Simulation summary

1. CdVF4 (No. 14), start: HSE06: G0W0@HSE06 HSE06+G0W0 band gap 3.35 eV, minimum spin-conserving direct band gap (HSE06+G0W0) 3.39 eV, spin splitting of the conduction band edge (HSE06+G0W0) 0.09 eV, VBM spin splitting (G0W0, HSE06 starting point) 4.92 eV